Simulation summary

crystal & symmetry & method & result \\
\hline
Mn$_3$Co$_3$AsSbP & P$\bar{6}$ & PBE & cell volume (Z = 1) 118.7 Å³; volume per atom 13.19 Å³ \\
Zr$_2$AgCu & P4mm & LAK & unit cell volume 79.42 Å³; number of formula units Z 1 \\
Sb$_2$S$_7$ & P$\bar{1}$ & rev-vdW-DF2 & unit cell volume 465.2 Å³; number of atoms in the cell 18 \\
Sn$_5$Te$_4$ & P$\bar{3}$m1 & r2SCAN & unit cell volume 283.7 Å³; number of atoms in the cell 9 \\
Ti$_4$GeC$_2$S & Amm2 & SevenNet-l3i5 (machine-learned potential) & unit cell volume (Z = 2) 206.9 Å³ \\
Zr$_2$Co & I4/mcm & HSE06 & conventional cell volume (Z = 4) 231.7 Å³; volume per atom 19.31 Å³ \\
Ta$_3$W$_2$Si$_3$ & P6$_3$/mcm & PBE & unit cell volume 248.0 Å³; number of formula units Z 2 \\
InMo3Se3 & P63/m & r2SCAN & unit-cell volume 318.8 Å³; number of atoms in the cell 14; volume per atom 22.77 Å³ \\
CuGaAs2Se6 & P-31c & r2SCAN+D3(BJ) & conventional cell volume (20 atoms) 466.0 Å³ \\
Ag$_5$Pd & P$\bar{6}$2m & r2SCAN+rVV10 & volume of the conventional unit cell (Z = 1) 99.17 Å³ \\
NiAg$_4$Al$_5$ & P3m1 & r2SCAN & conventional cell volume 156.2 Å³; number of formula units Z 1; volume per atom 15.62 Å³ \\
Sn5C4O & R-3m & HSE12s & cell volume (hexagonal axes) 410.1 Å³; number of atoms in the cell 30 \\
Zr$_2$VRu$_3$Si$_3$ & Amm2 & PBEsol & unit cell volume (18 atoms) 267.0 Å³ \\
YGaO$_3$ & C2/c & r2SCAN & cell volume 532.8 Å³; number of atoms in the cell 40 \\
TiPtAg & P4/nmm & r2SCAN+SOC & volume of the unit cell 97.54 Å³; number of formula units Z 2 \\
TaNbRu$_2$Ir$_4$ & Pmm2 & PBEsol & volume of the unit cell 116.2 Å³; number of atoms in the cell 8; volume per atom 14.52 Å³ \\
L21 Pd$_2$ZrAl & - & r2SCAN & volume of the unit cell 265.0 Å³; number of formula units Z 4 \\
h-ScN & P63/mmc & PBEsol & unit cell volume (4 atoms) 52.79 Å³ \\
anti-La2O3-type Mg$_3$Sb$_2$ & - & PBEsol & volume of the unit cell 129.1 Å³; number of atoms in the cell 5 \\
PtCo$_3$SiGe$_3$ & Pm & PBEsol & unit cell volume (Z = 1) 105.9 Å³ \\
CsCl-type TlBr & - & PBE & volume of the unit cell (Z = 1) 66.19 Å³; volume per atom 33.09 Å³ \\
Ga$_2$As$_2$H$_2$ICl & R3m & HSE06+D3 & volume of the unit cell (hexagonal axes) 535.7 Å³; number of formula units Z 3 \\
LaRh$_2$Ir$_3$ & P6/mmm & r2SCAN & unit cell volume (Z = 1) 105.2 Å³ \\
chalcopyrite Ga$_{0.5}$Al$_{0.5}$As & - & mBEEF & unit cell volume (16 atoms) 366.8 Å³ \\